Calculated properties

Within r2SCAN+U, Ba2CaCuMn2F14 (space group C2/c) is found to have a heat of formation of -3.35 eV/atom. Na2Li2NiF6 (space group P-31m) was studied in r2SCAN+U, where its avg. Bader charge (Na) equals 0.90 e, its avg. Bader charge (Li) equals 0.91 e, its avg. Bader charge (Ni) equals 1.48 e and its avg. Bader charge (F) equals -0.85 e. Within r2SCAN+rVV10, AuAsTe (space group Cm) is found to have an avg. Bader charge (Au) of -0.22 e, an avg. Bader charge (As) of 0.08 e and an avg. Bader charge (Te) of 0.14 e. K2PbSnGeS4 (space group Cm) was studied in GGA-PBEsol, where its volume equals 26.1 Å^3/atom. Within r2SCAN+rVV10, Mn2PtTe6 (space group P-31m) is found to have a layer exfoliation energy of 24.8 meV Å⁻², a per-atom exfoliation energy of 113 meV/atom, a Fermi-level DOS of the isolated layer of 0.45 per eV per atom, a work function of the layer of 4.79 eV and a net magnetic moment of the monolayer of 6.2 μB per formula unit. RhRuNbO6 (space group P-31c) was studied in r²SCAN, where its ħω_p equals 1.64 eV, its square root of the mean-square Fermi velocity equals 1.90 ×10⁵ m/s, its bulk resistivity × electron mean free path equals 37.5 ×10⁻¹⁶ Ω m², its lowest free-carrier plasma energy equals 1.34 eV, its largest principal plasma frequency equals 2.11 eV and its ρ0λ along the best axis equals 23.7 ×10⁻¹⁶ Ω m². SrMn4P2 (space group Cmmm) was studied in r²SCAN, where its Sr-4d N(EF) per eV per Sr atom equals 0.11, its Mn-3d N(EF) per eV per Mn atom equals 0.50 and its P-3p N(EF) per eV per P atom equals 0.11. Within r²SCAN, CoSbS3 (space group Pnma) (T = 300 K) is found to have a frequency below which phonons contribute 50% of κL of 78 1/cm and a frequency below which phonons contribute 90% of κL of 189 1/cm.